| compound | space group | functional | heat capacity at constant volume (50 K) [J/(mol K)] | heat capacity at constant volume (100 K) [J/(mol K)] | heat capacity at constant volume (200 K) [J/(mol K)] | heat capacity at constant volume (298 K) [J/(mol K)] | heat capacity at constant volume (600 K) [J/(mol K)] | heat capacity at constant volume (1000 K) [J/(mol K)] |
|---|---|---|---|---|---|---|---|---|
| HoCr6Ge6 | Amm2 | r2SCAN | 79 | 195 | 281 | 303 | 318 | 322 |
| spinel CdLu₂Se₄ | - | r2SCAN+rVV10 | 72.8 | 130.9 | 161.7 | 168.7 | 172.9 | 174.3 |
| Li2Cu2TeO6 | C2/m | r2SCAN | 28 | 78 | 163 | 209 | 254 | 267 |
| Cu₂Bi₂O₂SeS | P4mm, no. 99 | r2SCAN | 75.2 | 125.6 | 168.8 | 183.2 | 195.2 | 197.6 |